DFT results

formula & space group & functional & result \\
\hline
Ga₃Ru₄Zr & #166 & r2SCAN meta-GGA & average net Bader charge per Zr atom 1.63 e; average net Bader charge per Ru atom -0.70 e; average net Bader charge per Ga atom 0.39 e \\
PtIr₂V₃ & #123 & r2SCAN meta-GGA & average net Bader charge per V atom 1.16 e; average net Bader charge per Ir atom -1.19 e; average net Bader charge per Pt atom -1.10 e \\
GaAg₂Ca₅ & #140 & r2SCAN meta-GGA & average net Bader charge per Ca atom 1.27 e; average net Bader charge per Ag atom -1.74 e; average net Bader charge per Ga atom -2.85 e \\
In₃TlBr₈ & #12 & r2SCAN+rVV10 & average net Bader charge per Tl atom 0.74 e; average net Bader charge per In atom 1.23 e; average net Bader charge per Br atom -0.56 e \\